hexagonal La₂O₃ in P3̄m1, defect pair of Al replacing La and Zr replacing La (Al_La–Zr_La) | hybrid DFT (HSE06) | binding energy of the complex (isolated defects minus complex) for Fermi level in the middle of the gap: 0.32 eV | binding energy of the complex (isolated defects minus complex) for Fermi level at the conduction band minimum: 0.08 eV